First-principles data

With r2SCAN meta-GGA, we obtain for an isolated Sr impurity in Al8 Ho1 Mn4 (I4/mmm) (remark: it replaces Ho; with a chemical potential of -1.66 eV for the replaced atom) a dissolution energy from the elemental solute of 0.00 eV.

With r2SCAN+rVV10, we obtain for RbK2AlSb2 (Ibam) a zz component of the Rb electric-field-gradient tensor in its principal axis system of -8.25 ×10²¹ V/m², a quadrupole asymmetry parameter for rubidium of 0.09, a modulus of the rubidium nuclear quadrupole coupling e²Qq/h of 26.6 MHz, a highest Rb NQR frequency of 13.3 MHz, a zz component of the K electric-field-gradient tensor in its principal axis system of -2.44 ×10²¹ V/m² and a quadrupole asymmetry parameter for potassium of 0.53.

Calculations on Ca2 Ga7 Ge1 (P-4m2) with r2SCAN meta-GGA yield a wavelength of the dip in R(λ) of 530 nm and a R_min at the reflectivity dip of 59 %.

Calculations on an aluminum–oxygen divacancy (V_Al–V_O) in rhombohedral LAO with HSE06 hybrid DFT (remark: a level of v_Al–v_O may be missing) yield a binding energy of the complex (neutral pair from neutral constituents, isolated defects minus complex) of 6.87 eV.

Calculations on MgGa2Al (Pnma) with r2SCAN meta-GGA yield a hyperbolic window width of 0.00 eV and a ⟨ε2^inter⟩ (800–2500 nm) of 92.

Calculations on Cu8 Ga1 Mg8 Sn7 (F-43m) with r2SCAN meta-GGA yield an E_form of -0.17 eV per atom.

Calculations on Al6 Ba1 Cu1 (P4/mmm) with BLYP yield a density of electronic states g(E) within roughly 0.2 eV on either side of the Fermi level of 0.285 states/eV per atom.

Calculations on Cd2 Cs3 Nb1 S6 (C2/c) with r2SCAN+rVV10 yield a ρ of 3.84 g/cc and an atomisation energy per atom of 3.70 eV per atom.

With r2SCAN meta-GGA, we obtain for C7 Mo2 Si2 Ti3 (R3m) (-2.25% biaxial strain in the (0001) plane, other dimensions held) (remark: without LO-TO splitting) a top zone-centre optical mode of 854 cm^-1.

With r2SCAN+U, we obtain for Ba1 Co1 O6 Os1 (P312) (at 300 K) an upper cut-off frequency enclosing 50% of the integrated spectral thermal conductivity κ(ω) of 58 cm^-1 and an upper cut-off frequency enclosing 90% of the integrated spectral thermal conductivity κ(ω) of 175 cm^-1.

Calculations on conduction electrons in Cu1 In1 S3 Sr1 (P21/m) with r2SCAN with spin–orbit coupling (remark: The undoped crystal's own electrons and holes change the coefficient by 10 μV/K or more up to 10¹⁸ per cm³ at 900 K, and the second set's often at heavier doping and lower temperature too. Those values hang on the gap, and on giving electrons and holes the same relaxation time. r2SCAN usually makes a gap too narrow. HSE06 gives these bands a gap of 1.67 eV) yield a S (300 K, doping 1e+18 cm⁻³) of -343 μV/K, a S (300 K, doping 1e+19 cm⁻³) of -171 μV/K, a S (300 K, doping 1e+20 cm⁻³) of -92 μV/K and a S (300 K, doping 1e+21 cm⁻³) of -52 μV/K.

Calculations on ordered K0.5Na0.5GaCl4 (R-3) with r2SCAN+rVV10 yield a ΔE_hull of 4 meV atom⁻¹, an atomisation energy per atom of 3.29 eV per atom and a ρ of 2.57 g/cc.

With r2SCAN meta-GGA, we obtain for Ta1 V6 W5 (Immm) a bulk modulus of 247 GPa.

With r2SCAN with spin–orbit coupling, we obtain for conduction electrons in O4 Pt1 Zn2 (P4322) a S (900 K, doping 1e+18 cm⁻³) of -720 μV/K, a S (900 K, doping 1e+19 cm⁻³) of -521 μV/K, a S (900 K, doping 1e+20 cm⁻³) of -325 μV/K and a S (900 K, doping 1e+21 cm⁻³) of -141 μV/K.

With r2SCAN meta-GGA, we obtain for Ag2AlFeCl6I2 (P1) (1 + 1 superlattice) an Al–neighbour distance averaged over the 3 closest atoms of 2.149 Å.

Calculations on Hg1 Na1 Sr1 (Pnma) with r2SCAN+rVV10 yield a magnetic moment per atom of 0.00 μB/atom.

Calculations on Hf1 Ni2 Si2 (I4/mmm) (+2% uniaxial strain along [001]) with DFT-LDA yield a density of electronic states g(E) within roughly 0.2 eV on either side of the Fermi level of 0.558 states/eV per atom, a strain energy Es of 2.725 meV atom⁻¹ and a uniaxial normal stress (compression negative) of 3.549 GPa.

With r2SCAN+rVV10, we obtain for Ba2MnSe3 (Pnma) (at 600 K) an upper cut-off frequency enclosing 50% of the integrated spectral thermal conductivity κ(ω) of 37 cm^-1 and an upper cut-off frequency enclosing 90% of the integrated spectral thermal conductivity κ(ω) of 88 cm^-1.

Calculations on Cu2 K2 Pa1 S4 (C2/m) with r2SCAN meta-GGA yield an unsigned on-site spin magnetic moment (Pa, w/ SOC) of 0.66 μ_B.

Calculations on Cl5 Cs1 Cu1 Tl2 (I4/mcm) with HSE06 hybrid DFT yield a calculated minimum direct band gap of 1.03 eV.

With r2SCAN meta-GGA, we obtain for cubic rubidium hexafluorotitanate a cell volume per atom of 17.5 A^3/atom.

With r2SCAN meta-GGA, we obtain for 155Gd Mössbauer spectroscopy of Gd1 O8 P2 Yb1 (I-4m2) a Gd isomer shift relative to the SmPd3 source of 0.57 mm/s, a quadrupolar coupling constant at the Gd nucleus of -2.23 mm/s, a zz component of the Gd electric-field-gradient tensor in its principal axis system of -5.08 ×10²¹ V/m² and a quadrupole asymmetry parameter for gadolinium of 0.00.

With r2SCAN meta-GGA, we obtain for N2 S3 Sc4 (C2/m) an electron Fröhlich coupling constant of 1.72, an electron polaron binding energy of 104 meV, an electron polaron mass of 1.8 mₑ, a valence-band Fröhlich constant of 1.27, a binding energy of the hole polaron of 76 meV and a hole effective mass including the polaron correction of 0.92 mₑ.

With r2SCAN meta-GGA, we obtain for Fe1 Nb3 (Pm-3n) an E_form of 0.03 eV per atom.

With r2SCAN with spin–orbit coupling, we obtain for Au1 Fe1 Pd2 (R3m) a spin magnetisation of 0.72 T.

Calculations on C4 Mn1 Y2 (P-1) with r2SCAN meta-GGA yield a zz component of the Mn electric-field-gradient tensor in its principal axis system of 7.88 ×10²¹ V/m², a quadrupole asymmetry parameter for manganese of 0.40, a modulus of the manganese nuclear quadrupole coupling e²Qq/h of 62.9 MHz and a highest Mn NQR frequency of 18.3 MHz.

Calculations on N1 Sn2 Sr2 (P21/m) with r2SCAN+rVV10 yield a cell volume per atom of 27.2 A^3/atom.

With HSE06 hybrid DFT, we obtain for thallium tin triiodide (R-3) a lowest zone-center optical phonon frequency (negative if imaginary) of 17.80 cm^-1.

Calculations on NiVO4 (Imma) with r2SCAN+U yield a ΔE to next VB (same spin) of 0.35 eV.

With r2SCAN meta-GGA, we obtain for Ca1 O4 Rh2 (Pnma) an average electron effective mass of 1.10 mₑ.

With r2SCAN meta-GGA, we obtain for Ir1 Rh3 Zn4 (P4/mmm) an unscreened Drude plasma frequency ħω_p of 7.12 eV, a lowest principal unscreened plasma frequency of 6.60 eV, an energy of the lowest plasmon mode of 19.39 eV, a Q_LSP (−ε′/ε″) at 633 nm of 0.18, a solar absorptance at zero transmittance of 34 % and a visible light transmission (VLT) through a 10 nm film of 36 %.

With r2SCAN meta-GGA, we obtain for Co2PtSe4 (Fd-3m) a calculated band gap with SOC of 0.00 eV.